Computed values

## monoclinic Ag-Zn-Al compound Ag5Zn6Al in C2/m
r2SCAN meta-GGA results
plasma frequency: 7.56 eV
rms Fermi velocity: 11.7 ×10⁵ m/s
resistivity times mean free path: 10.5 ×10⁻¹⁶ Ω m²
lowest plasma frequency: 7.46 eV
highest plasma frequency: 7.62 eV
resistivity times mean free path along best axis: 10.2 ×10⁻¹⁶ Ω m²

## monoclinic Sr2In2Ge3 (strontium indium germanide) in C2/m
r2SCAN meta-GGA results
plasma frequency: 2.13 eV
rms Fermi velocity: 3.66 ×10⁵ m/s
resistivity times mean free path: 43.2 ×10⁻¹⁶ Ω m²
lowest plasma frequency: 1.42 eV
highest plasma frequency: 2.61 eV
resistivity times mean free path along best axis: 28.8 ×10⁻¹⁶ Ω m²

## cubic Yb3GaC (ytterbium gallium carbide) in Pm-3m
r2SCAN meta-GGA results
plasma frequency: 2.65 eV
rms Fermi velocity: 1.61 ×10⁵ m/s
resistivity times mean free path: 14.6 ×10⁻¹⁶ Ω m²
spin polarisation of current: -5 %

## tetragonal ZrS (zirconium sulfide) in P4/nmm
r2SCAN meta-GGA results
plasma frequency: 5.89 eV
rms Fermi velocity: 6.13 ×10⁵ m/s
resistivity times mean free path: 9.59 ×10⁻¹⁶ Ω m²
lowest plasma frequency: 2.68 eV
highest plasma frequency: 6.96 eV
resistivity times mean free path along best axis: 7.20 ×10⁻¹⁶ Ω m²

## monoclinic Ca-Au-Sn compound Ca6Au2Sn7 in C2/m
r2SCAN meta-GGA results
plasma frequency: 3.56 eV
rms Fermi velocity: 7.13 ×10⁵ m/s
resistivity times mean free path: 29.9 ×10⁻¹⁶ Ω m²
lowest plasma frequency: 1.05 eV
highest plasma frequency: 4.46 eV
resistivity times mean free path along best axis: 17.6 ×10⁻¹⁶ Ω m²

## orthorhombic SrPtZn2Ge (strontium platinum zinc germanide) in Imm2
r2SCAN meta-GGA results
plasma frequency: 5.17 eV
rms Fermi velocity: 6.49 ×10⁵ m/s
resistivity times mean free path: 12.6 ×10⁻¹⁶ Ω m²
lowest plasma frequency: 4.84 eV
highest plasma frequency: 5.55 eV
resistivity times mean free path along best axis: 10.2 ×10⁻¹⁶ Ω m²

## tetragonal PrOs2Si2 (praseodymium osmium silicide) in I4/mmm
r2SCAN meta-GGA results
plasma frequency: 4.70 eV
rms Fermi velocity: 5.66 ×10⁵ m/s
resistivity times mean free path: 13.7 ×10⁻¹⁶ Ω m²
lowest plasma frequency: 3.95 eV
highest plasma frequency: 5.92 eV
resistivity times mean free path along best axis: 9.49 ×10⁻¹⁶ Ω m²

## orthorhombic Ti-Ag-In compound Ti6AgIn5 in Cmmm
r2SCAN meta-GGA results
plasma frequency: 2.73 eV
rms Fermi velocity: 4.52 ×10⁵ m/s
resistivity times mean free path: 30.7 ×10⁻¹⁶ Ω m²
lowest plasma frequency: 1.65 eV
highest plasma frequency: 3.23 eV
resistivity times mean free path along best axis: 21.9 ×10⁻¹⁶ Ω m²

## hexagonal Ag-Zn compound Ag5Zn in P-62m
r2SCAN meta-GGA results
plasma frequency: 8.15 eV
rms Fermi velocity: 12.9 ×10⁵ m/s
resistivity times mean free path: 9.87 ×10⁻¹⁶ Ω m²
lowest plasma frequency: 7.87 eV
highest plasma frequency: 8.69 eV
resistivity times mean free path along best axis: 9.18 ×10⁻¹⁶ Ω m²

## monoclinic Ag-Zn-Al compound Ag7ZnAl4 in C2/m
r2SCAN meta-GGA results
plasma frequency: 7.31 eV
rms Fermi velocity: 12.6 ×10⁵ m/s
resistivity times mean free path: 11.9 ×10⁻¹⁶ Ω m²
lowest plasma frequency: 6.66 eV
highest plasma frequency: 7.74 eV
resistivity times mean free path along best axis: 10.6 ×10⁻¹⁶ Ω m²

## monoclinic Y3PTe2 in C2/m
r2SCAN+rVV10 results
plasma frequency: 3.43 eV
rms Fermi velocity: 5.41 ×10⁵ m/s
resistivity times mean free path: 23.4 ×10⁻¹⁶ Ω m²
lowest plasma frequency: 2.56 eV
highest plasma frequency: 3.84 eV
resistivity times mean free path along best axis: 18.8 ×10⁻¹⁶ Ω m²

## orthorhombic SrPdSb3 (strontium palladium antimonide) in Pbcm
r2SCAN+rVV10 results
plasma frequency: 3.83 eV
rms Fermi velocity: 5.79 ×10⁵ m/s
resistivity times mean free path: 22.7 ×10⁻¹⁶ Ω m²
lowest plasma frequency: 1.25 eV
highest plasma frequency: 5.22 eV
resistivity times mean free path along best axis: 14.2 ×10⁻¹⁶ Ω m²